Simulation summary

According to r2SCAN, Ir2FeHf3 (Cmmm) has a resistivity times mean free path along worst axis of 13.7 ×10⁻¹⁶ Ω m² and a spin polarisation of current of 32 %. At the r2SCAN level, GaY4TeS2 (P2/m) shows a resistivity times mean free path along worst axis of 35.9 ×10⁻¹⁶ Ω m². According to r2SCAN, AlPd4La2Ge3 (P-4m2) has a resistivity times mean free path along worst axis of 34.9 ×10⁻¹⁶ Ω m². At the r2SCAN level, ordered BaSn1.5Ge0.5 (Pmm2) shows a resistivity times mean free path along worst axis of 35.9 ×10⁻¹⁶ Ω m². At the r2SCAN level, Ni7HfP2 (I4/mmm) shows a resistivity times mean free path along worst axis of 40.5 ×10⁻¹⁶ Ω m². At the r2SCAN level, Pd5ScTe (P4/mmm) shows a resistivity times mean free path along worst axis of 38.6 ×10⁻¹⁶ Ω m². According to r2SCAN, Al8Ag3Ba3 (Immm) has a resistivity times mean free path along worst axis of 33.7 ×10⁻¹⁶ Ω m². At the r2SCAN level, InPt6W (P4/mmm) shows a resistivity times mean free path along worst axis of 28.3 ×10⁻¹⁶ Ω m² and a spin polarisation of current of 43 %.